Task: estimate the r²SCAN result for Ni₃CuAl₄ (P2/m).
Answer: unit-cell volume 97.37 Å³, number of formula units Z 1 and volume per atom 12.17 Å³

Q: What does r²SCAN give for CuIn₂SnO₆ (P6̄m2)?
A: The cell volume (10 atoms) is 125.5 Å³.

Q: What does r²SCAN give for Al3NAs2 (P3m1)?
A: The cell volume is 110.0 Å³, the number of formula units Z is 1 and the volume per atom is 18.33 Å³.

Q: What does SevenNet-l3i5 (machine-learned potential) give for ordered Hf₀.₂₅Zr₀.₅Ti₀.₂₅SO (C2)?
A: The cell volume V is 439.5 Å³ and the number of atoms in the cell is 24.